Calculated properties

SnPbGe2Si8 (P1) / DFT (PBEsol) (remark: doubtful: it relaxed to a cell whose proportions differ from the given one's by over 8%) / cell volume V 273.2 Å³ / number of atoms in the cell 12